Computed values

CuNbS₂ [P6₃/mmc, #194] by DFT-r2SCAN => volume of the conventional unit cell 143.7 Å³, number of atoms in the cell 8, volume per atom 17.96 Å³
Pd₄Cu₃InSn [Cm, #8] by DFT-r2SCAN => volume of the conventional unit cell 269.1 Å³, number of formula units Z 2
SnGeS₂ [R-3m, #166] by DFT-r2SCAN => volume of the conventional unit cell (hexagonal axes) 264.3 Å³, number of atoms in the cell 12
wurtz-stannite Cu₂CdSiS₄ by DFT-PBEsol => volume of the conventional unit cell 298.4 Å³, number of formula units Z 2
Ta₅Mo₄Pt [P4/mmm, #123] by DFT-PBEsol => volume of the conventional unit cell 164.0 Å³, number of atoms in the cell 10
Cu₂Al₉ [P2₁/c, #14] by EAM (force field) => volume of the conventional unit cell 340.0 Å³, number of formula units Z 2, volume per atom 15.45 Å³
Lu6Mn23 [Fm-3m] by DFT-r2SCAN => volume of the conventional unit cell (116 atoms) 1971 Å³
Ba2Pb3O8 [C2/m] by DFT-r2SCAN => volume of the conventional unit cell (Z = 2) 462.5 Å³, volume per atom 17.79 Å³